Computed values

Mo6Cr7 (R-3m) was studied in r2SCAN meta-GGA, where its states at the Fermi level per eV per atom of its element (Mo 4d) equals 0.97 and its states at the Fermi level per eV per atom of its element (Cr 3d) equals 1.03. Within r2SCAN meta-GGA, RbBiO2 (C2/c) is found to have a distance to the next valence band of 0.66 eV. Within r2SCAN meta-GGA, Al₂Ag₂La (P4/nmm) is found to have a density of 6.36 g/cm³, an energy above competing phases of 25 meV/atom, a cohesive energy of 3.75 eV/atom and a states at Fermi level of 0.61 per eV per atom. ordered Zr₁.₅Ti₀.₅Cu (P4mm) was studied in r2SCAN meta-GGA, where its nearest neighbours (Ti–Cu) equals 2.63 Å and its nearest neighbours (Zr–Cu) equals 2.85 Å. NdPSe₄ (P1̄) was studied in r2SCAN+rVV10, where its nearest neighbours (P–Se) equals 2.16 Å and its nearest neighbours (Nd–Se) equals 2.94 Å. Within r2SCAN meta-GGA, AlCu₂La₅ (I4/mcm) is found to have a states at the Fermi level of 1.07 per eV per atom. GdRu2SiC (Cmcm) was studied in r2SCAN meta-GGA, where its quadrupole coupling size (Ru) equals 90.3 MHz, its highest NQR line (Ru) equals 26.0 MHz, its field gradient Vzz (Si) equals 1.69 ×10²¹ V/m², its field gradient's asymmetry (Si) equals 0.26, its field gradient Vzz (C) equals -2.84 ×10²¹ V/m² and its field gradient's asymmetry (C) equals 0.27. Within r2SCAN meta-GGA, BiCa₆O₈ (Fm3̄m) is found to have a unscreened plasma energy of free electrons of 1.42 eV, a lowest plasmon of 0.71 eV, an interband onset of 2.91 eV, a width of clear window above plasmon of 2.20 eV, a sunlight absorbed by an opaque piece of 89 % and a daylight through a 10 nm film of 97 %.